Task: estimate the r2SCAN with HSE06 band edges result for N substituting for Se in AgCuCdSiSe₄ (I4̄, tetragonal) (remark: further charges may be stable).
Answer: number of unpaired spins in charge state 0 1 and number of unpaired spins in charge state -1 0.00